Simulation summary

Crystal; Symmetry; Functional; Result
Ba3In4Bi4; Immm; r2SCAN+rVV10; bulk resistivity times mean free path along the axis where the product is largest 77.7 ×10⁻¹⁶ Ω m²
monoclinic Ba₂AgAu₆Bi; C2/m; DFT-r2SCAN; bulk resistivity times mean free path along the axis where the product is largest 64.7 ×10⁻¹⁶ Ω m²
hexagonal Zr₄SbN₂S; P6̄m2; DFT-r2SCAN; bulk resistivity times mean free path along the axis where the product is largest 32.6 ×10⁻¹⁶ Ω m²
orthorhombic ordered FeGa₀.₂₅Al₀.₇₅; Pmmm; DFT-r2SCAN; bulk resistivity times mean free path along the axis where the product is largest 45.0 ×10⁻¹⁶ Ω m²
Mg2Ag6Zn3; C2/m; DFT-r2SCAN; bulk resistivity times mean free path along the axis where the product is largest 12.4 ×10⁻¹⁶ Ω m²
Sr2AgAu3Ge4; P-4m2; DFT-r2SCAN; bulk resistivity times mean free path along the axis where the product is largest 23.1 ×10⁻¹⁶ Ω m²
rhombohedral La₈As₃Se₄S; R3̄m; r2SCAN+rVV10; bulk resistivity times mean free path along the axis where the product is largest 23.6 ×10⁻¹⁶ Ω m²
tetragonal Y₅Sb₄Se; I4/mmm; r2SCAN+rVV10; bulk resistivity times mean free path along the axis where the product is largest 47.8 ×10⁻¹⁶ Ω m²
tetragonal Y₂FeRu₅B₂; P4/mbm; DFT-r2SCAN; bulk resistivity times mean free path along the axis where the product is largest 29.6 ×10⁻¹⁶ Ω m²
Tm5Sb3; P63/mcm; r2SCAN+rVV10; "bulk resistivity times mean free path along the axis where the product is largest 31.0 ×10⁻¹⁶ Ω m²; current spin polarisation P 11 %"
monoclinic Mg₂Ag₅Au₅; C2/m; DFT-r2SCAN; bulk resistivity times mean free path along the axis where the product is largest 12.9 ×10⁻¹⁶ Ω m²
monoclinic Y₆Pd₂C; P2₁/c; DFT-r2SCAN; bulk resistivity times mean free path along the axis where the product is largest 42.5 ×10⁻¹⁶ Ω m²
Zr2Ir2In; P4/mbm; DFT-r2SCAN; bulk resistivity times mean free path along the axis where the product is largest 18.5 ×10⁻¹⁶ Ω m²
tetragonal Mg₅PtIn; P4/mmm; DFT-r2SCAN; bulk resistivity times mean free path along the axis where the product is largest 15.1 ×10⁻¹⁶ Ω m²
monoclinic Zr₃CoGa; C2/m; DFT-r2SCAN; bulk resistivity times mean free path along the axis where the product is largest 25.2 ×10⁻¹⁶ Ω m²
rhombohedral Zr₂Ni₃Si; R3̄m; DFT-r2SCAN; bulk resistivity times mean free path along the axis where the product is largest 18.2 ×10⁻¹⁶ Ω m²